Pnma ZrPtGe(100) on Fm-3m LiF(100) was studied in r2SCAN+rVV10, where its closest atomic contact across the interface equals 2.23 Å and its potential step due to the interface dipole equals 1.35 eV. Within r²SCAN, InBe2KF8 (C2/m, no. 12) is found to have an electron effective mass along the b axis of 0.77 m_0, a me* at 2° from a of 0.84 m_0 and an electron effective mass at 2° from the normal to the ab plane of 1.5 m_0.